DFT results

triclinic SrCd23Be6Se30 (P1) by HSEsol → unit cell volume 1528 Å³, number of formula units Z 1
fcc Zr by DFT (PBEsol) (remark: doubtful) → unit cell volume (4 atoms) 89.13 Å³
monoclinic Ta21Se4S3 (Cm) by r2SCAN meta-GGA → cell volume 1016 Å³, number of atoms in the cell 56
monoclinic Sr2Sn3O8 (C2/m) by rigid-ion Morse (force field) → unit-cell volume (26 atoms) 394.7 Å³, volume per atom 15.18 Å³
tetragonal CsFe2SiAs (I4mm) by DFT (PBEsol) → unit cell volume (Z = 2) 207.9 Å³
orthorhombic TiRuAl4 (Cmmm) by SevenNet-l3i5 (machine-learned potential) → volume of the conventional unit cell 220.3 Å³, number of formula units Z 2, volume per atom 18.36 Å³
MoAlB MAB phase (Cmcm) by r2SCAN+rVV10 → volume of the conventional unit cell 138.1 Å³, number of atoms in the cell 12
rhombohedral Cd3Zn2O5 (R-3m) by MACE-MPA-0 (machine-learned potential) → unit cell volume (hexagonal axes) 364.9 Å³, number of atoms in the cell 30
monoclinic Ca2NiTeO6 (P21/c) by r2SCAN+U → volume of the conventional unit cell 232.4 Å³, number of atoms in the cell 20, volume per atom 11.62 Å³
monoclinic Sc5NpN6 (C2/m) by r2SCAN meta-GGA → unit-cell volume (Z = 2) 288.7 Å³
orthorhombic NbRh3Co3Al (Amm2) by r2SCAN meta-GGA → conventional cell volume (16 atoms) 205.3 Å³
cubic ThNiPb (F-43m) by r2SCAN meta-GGA → unit cell volume (12 atoms) 290.9 Å³
In2Al4N3Sb3 (P3m1) by r2SCAN-L → unit cell volume (12 atoms) 249.2 Å³, volume per atom 20.77 Å³
tetragonal WCo2Ni (I4/mmm) by mBEEF → volume of the conventional unit cell (Z = 2) 89.45 Å³
orthorhombic Ba2Lu2S5 (Ima2) by PET-OMAD-S (machine-learned potential) → volume of the conventional unit cell (36 atoms) 1014 Å³, volume per atom 28.16 Å³
tetragonal Ag2CdSe4 (I41/a) by DFT-LDA (remark: doubtful: the cell's symmetry or starting geometry may have kept it from a lower structure) → volume of the conventional unit cell 608.0 Å³, number of atoms in the cell 28, volume per atom 21.72 Å³
tetragonal Y4Sc (I4/m) by r2SCAN meta-GGA → cell volume 314.4 Å³, number of formula units Z 2, volume per atom 31.44 Å³
Sn2S3Se (C2/m) by PET-MAD-S 1.6+D3(BJ) (machine-learned potential) → unit cell volume 570.6 Å³, number of formula units Z 4
tetragonal CdZn2BeS4 (I-42m) by r2SCAN+rVV10 → unit cell volume 305.9 Å³, number of formula units Z 2
La2RhGa (P4/mmm) by DFT (PBEsol) → cell volume V 94.45 Å³, number of atoms in the cell 4
trigonal TaTi4S6Se4 (P3m1) by rev-vdW-DF2 → cell volume V 297.9 Å³, number of formula units Z 1
beta-HgCrO4 by r2SCAN+rVV10 → volume of the conventional unit cell (24 atoms) 349.4 Å³
monoclinic Ni3AgSn2Bi (Cm) by MACE-MPA-0 (machine-learned potential) → cell volume V (Z = 2) 258.2 Å³
monoclinic PdPuO4 (P21/c) by r2SCAN+U → unit cell volume 160.6 Å³, number of atoms in the cell 12
Sr2TaVO6 (I4/m) by r2SCAN meta-GGA → unit-cell volume (Z = 2) 248.2 Å³
zinc-blende InSb (F-43m) by vdW-DF2 → cell volume V 326.0 Å³, number of atoms in the cell 8
tetragonal LiZn2GaCd (I-4m2) by PET-MAD-S 1.6 (machine-learned potential) → cell volume V (Z = 2) 191.5 Å³
Ti2TaNbCo4Al4 (Cm) by SevenNet-l3i5 (machine-learned potential) → unit cell volume 335.6 Å³, number of atoms in the cell 24
monoclinic HfSnO4 (P21/c) by SevenNet-0 (machine-learned potential) → unit cell volume 152.3 Å³, number of atoms in the cell 12
triclinic ZnAlN (P1) by r2SCAN meta-GGA → unit cell volume 940.7 Å³, number of atoms in the cell 78
monoclinic NaCO2 (P21/c) by SevenNet-0+D3(BJ) (machine-learned potential) → unit-cell volume 189.0 Å³, number of atoms in the cell 16
monoclinic Hf3TaS2Te5Se (Pm) by rVV10 → unit-cell volume 334.7 Å³, number of atoms in the cell 12, volume per atom 27.90 Å³